{"compound": "tetragonal Fe₅GeB₂", "space_group": "I4/mcm, no. 140", "system": "Coᵢ", "method": "DFT (r2SCAN)", "remark": "with the framework broken", "interstitial cobalt binding energy [eV]": -2.00}